With r2SCAN+rVV10, we obtain for FeY2 [No. 139] a Drude plasma energy ħΩ_p of 3.02 eV, an rms Fermi velocity ⟨v_F²⟩^(1/2) of 2.72 ×10⁵ m/s, a ρ0 × λ of 17.0 ×10⁻¹⁶ Ω m², a minimum unscreened plasma frequency of 2.54 eV, a maximum plasma energy ħω_p of 3.23 eV and an electrical resistivity times electron mean free path (ρ·λ) for transport along the best axis of 15.4 ×10⁻¹⁶ Ω m². Calculations on the (100) surface of K3MoF6 [Fm-3m] with r2SCAN+U yield a surface ionization potential of 3.90 eV. With r2SCAN meta-GGA, we obtain for Zn2GeS4 [I-42m] a calculated density of 3.70 g cm⁻³, an energy relative to the most stable decomposition products of 7 meV atom⁻¹ and a cohesion energy of 3.39 eV/atom. Calculations on BeCd3S4 [P-43m] (+1% biaxial strain in the (001) plane, other dimensions held) with DFT (PBEsol) yield an ε(0) of 9.7. Calculations on VPu2K3S6 [No. 12] with r2SCAN meta-GGA yield a magnitude of the spin contribution to the plutonium magnetic moment in the presence of SOC of 4.34 Bohr magnetons, a magnitude of the spin contribution to the vanadium magnetic moment in the presence of SOC of 2.30 Bohr magnetons and a total spin mag. moment incl. SO coupling of 11.70 μB per formula unit. Calculations on ordered Ba0.5Sr1.5Si [No. 26] with HSE06+SOC yield an intrinsic a-axis thermopower at 600 K of -123 μV/K, an intrinsic a-axis thermopower at 900 K of -186 μV/K, an undoped thermopower at 300 K with ∇T along b of -582 μV/K, an undoped thermopower at 600 K with ∇T along b of -387 μV/K and an undoped thermopower at 900 K with ∇T along b of -305 μV/K. Calculations on Mo2FeAgO8 [No. 15] with HSE06 hybrid DFT yield a max. abs. magnetic moment per Fe atom (within atomic spheres) of 4.05 Bohr magnetons. Calculations on GeN2S2O8F6 [No. 12] with rev-vdW-DF2 yield a calculated density of 2.55 g cm⁻³ and an energy relative to the most stable decomposition products of 4 meV atom⁻¹.